r2SCAN+U run on VO (Pmmn) (remark: without scattering by spins) finished: a-axis lattice thermal conductivity κ_lat at 300 K (r2SCAN+U, phonon BTE) = 73.56 W m-1 K-1, lattice thermal conductivity along the b axis at 300 K (BTE, r2SCAN+U) = 62.36 W m-1 K-1, c-axis lattice thermal conductivity at 300 K from the Boltzmann transport equation with r2SCAN+U = 55.73 W m-1 K-1, r2SCAN+U Boltzmann-transport lattice thermal conductivity κl along the highest-κ direction at 300 K = 73.56 W m-1 K-1, r2SCAN+U BTE mean phonon thermal conductivity at 300 K neglecting phonon-isotope scattering = 63.93 W m-1 K-1